Calculated properties

Crystal; Symmetry; Functional; ΔH_f [eV per atom]
B4 Mn1; Pnnm; r²SCAN; -0.2
Ge1 Mn1 N2; Pna21; r²SCAN; -0.4